Calculated properties

Q: What does HSE06 give for Mo5Sn (#65) (on the lattice of Ta5Sn)?
A: The density of states within about 0.2 eV of the Fermi level is 0.808 states/eV per atom.

Q: What does r2SCAN give for TiAg2In (#216) (on the lattice of ZrAg2In)?
A: The density of states within about 0.2 eV of the Fermi level is 0.656 states/eV per atom, the mean Fermi velocity is 3.034 10⁵ m/s, the Drude plasma energy (mean over directions) is 3.442 eV and the resistivity times mean free path, ρλ (mean over directions) is 14.71 10⁻¹⁶ Ω m².

Task: estimate the PBEsol result for SrMnPb (#129) (on the lattice of SrMnGe).
Answer: density of states within about 0.2 eV of the Fermi level 0.908 states/eV per atom, spin polarisation near the Fermi level -48.54 %, largest spin moment on one atom 2.733 μB and orbital moment of the most magnetic element 0.032 μB

Q: What does MS-PBEl give for In5PSb4 (R3m)?
A: The density of states within about 0.2 eV of the Fermi level is 0.041 states/eV per atom.

Q: What does PBEsol give for Ta3W2 (R-3m)?
A: The density of states within about 0.2 eV of the Fermi level is 0.834 states/eV per atom.

Q: What does AM05 give for CoPdCu2N (#123) (-4.5% biaxial strain in the (001) plane)?
A: The density of states within about 0.2 eV of the Fermi level is 0.680 states/eV per atom, the spin polarisation near the Fermi level is -63.26 %, the largest spin moment on one atom is 1.323 μB and the mean in-plane stress, positive in tension is -18.83 GPa.

Task: estimate the HSE06 result for TiIrCoAl (F-43m) (at 8 GPa).
Answer: density of states within about 0.2 eV of the Fermi level 0.199 states/eV per atom, spin polarisation near the Fermi level 100 % and largest spin moment on one atom 1.554 μB

Q: What does N12 give for the Ti8In (100) surface (#139) (17.7 Å film)?
A: The density of states within about 0.2 eV of the Fermi level is 1.589 states/eV per atom.

Task: estimate the PBEsol result for LaBi (#123) (remark: doubtful).
Answer: density of states within about 0.2 eV of the Fermi level 0.485 states/eV per atom and mean Fermi velocity 3.600 10⁵ m/s

Q: What does optB88-vdW give for La2CrIr3P4 (#115)?
A: The density of states within about 0.2 eV of the Fermi level is 0.391 states/eV per atom, the spin polarisation near the Fermi level is 12.62 % and the largest spin moment on one atom is 2.495 μB.

Task: estimate the r2SCAN+D3(BJ) result for BaInAl2Ge (Imm2).
Answer: density of states within about 0.2 eV of the Fermi level 0.311 states/eV per atom

Q: What does r2SCAN give for CaCu2Sn2 (#12) (-1.5% uniaxial strain along [001])?
A: The density of states within about 0.2 eV of the Fermi level is 0.362 states/eV per atom, the energy relative to the unstrained cell is 1.430 meV/atom and the uniaxial stress, positive in tension is -1.445 GPa.

Q: What does r2SCAN give for the (111) surface of Pt (Fm-3m) (9.0 Å film)?
A: The density of states within about 0.2 eV of the Fermi level is 1.804 states/eV per atom.

Task: estimate the r2SCAN+rVV10 result for Hf2AlN MAX phase.
Answer: density of states within about 0.2 eV of the Fermi level 0.329 states/eV per atom

Q: What does MS-PBEl give for Nb3Fe2Au (P4/mmm)?
A: The density of states within about 0.2 eV of the Fermi level is 0.796 states/eV per atom, the spin polarisation near the Fermi level is 3.89 % and the largest spin moment on one atom is 0.978 μB.

Task: estimate the HSE06 result for TaNb2Al (#123).
Answer: density of states within about 0.2 eV of the Fermi level 0.443 states/eV per atom, shear modulus (Hill average) 69.93 GPa, Young's modulus (Hill average) 185.4 GPa, elastic constant C11 255.9 GPa, elastic constant C12 166.1 GPa and elastic constant C13 119.9 GPa

Task: estimate the r2SCAN result for the (11-20) surface of Ti2PdN (P63/mmc) (7.4 Å film).
Answer: density of states within about 0.2 eV of the Fermi level 0.729 states/eV per atom

Task: estimate the PBEsol+SOC result for MgLaMn2Al (#119).
Answer: density of states within about 0.2 eV of the Fermi level 0.748 states/eV per atom, largest spin moment on one atom 1.140 μB and largest orbital moment on one atom, in size 0.016 μB

Q: What does SCAN+rVV10 give for ordered Ba0.5Ca0.5Y2 (#123)?
A: The density of states within about 0.2 eV of the Fermi level is 1.925 states/eV per atom.

Task: estimate the r2SCAN result for ZrTi2MoZn2 (#65).
Answer: density of states within about 0.2 eV of the Fermi level 0.851 states/eV per atom

Task: estimate the HSE06 result for AgLaCuGa2 (I-4m2) (on the lattice of MgLaCuGa2).
Answer: density of states within about 0.2 eV of the Fermi level 0.583 states/eV per atom

Q: What does LDA give for ordered Sn0.4Si0.1Ge0.5 (#44) (-3% biaxial strain in the (010) plane, other dimensions held)?
A: The density of states within about 0.2 eV of the Fermi level is 0.058 states/eV per atom, the energy relative to the unstrained cell is 22.21 meV/atom and the mean in-plane stress, positive in tension is -4.907 GPa.

Q: What does r2SCAN+SOC give for the (100) surface of Y2PdGe (P21/m) (10.8 Å film)?
A: The density of states within about 0.2 eV of the Fermi level is 0.253 states/eV per atom.

Task: estimate the PBEsol result for τ-MnAl.
Answer: density of states within about 0.2 eV of the Fermi level 0.541 states/eV per atom, mean Fermi velocity 4.608 10⁵ m/s, spin polarisation near the Fermi level -38.46 %, shear modulus (Hill average) 88.87 GPa, Young's modulus (Hill average) 221.6 GPa and elastic constant C11 309.1 GPa

Task: estimate the PBEsol result for MoMnIr2 (#123).
Answer: density of states within about 0.2 eV of the Fermi level 0.575 states/eV per atom, mean Fermi velocity 5.144 10⁵ m/s, spin polarisation near the Fermi level -13.08 %, shear modulus (Hill average) 198.8 GPa, Young's modulus (Hill average) 492.9 GPa and elastic constant C11 488.1 GPa

Task: estimate the LDA result for the CuIn6Sb2 (10-10) surface (#189) (6.8 Å film).
Answer: density of states within about 0.2 eV of the Fermi level 0.416 states/eV per atom

Task: estimate the r2SCAN result for Sc2FeIr (P4/mmm).
Answer: density of states within about 0.2 eV of the Fermi level 0.818 states/eV per atom, mean Fermi velocity 3.560 10⁵ m/s, spin polarisation near the Fermi level -55.01 % and largest spin moment on one atom 2.618 μB

Q: What does LDA give for Zr3ReAl3Si2 (#189) (+1% uniaxial strain along [0001])?
A: The density of states within about 0.2 eV of the Fermi level is 0.569 states/eV per atom.

Q: What does PBEsol give for TaHfInC (#164)?
A: The density of states within about 0.2 eV of the Fermi level is 0.267 states/eV per atom, the shear modulus (Hill average) is 109.4 GPa, the Young's modulus (Hill average) is 268.5 GPa, the elastic constant C11 is 317.1 GPa, the elastic constant C12 is 81.46 GPa and the elastic constant C13 is 99.02 GPa.

Q: What does r2SCAN+D3(BJ) give for PtNb2S4Se2 (#12) (+2.4% biaxial strain in the (010) plane)?
A: The density of states within about 0.2 eV of the Fermi level is 0.173 states/eV per atom, the energy relative to the unstrained cell is 8.370 meV/atom and the mean in-plane stress, positive in tension is 2.607 GPa.

Q: What does v2-sregTM give for the (110) surface of Ca2Pd6Sb (C2/m) (9.7 Å film)?
A: The density of states within about 0.2 eV of the Fermi level is 0.482 states/eV per atom.

Task: estimate the r2SCAN result for Au5Al3 (Cmmm).
Answer: density of states within about 0.2 eV of the Fermi level 0.244 states/eV per atom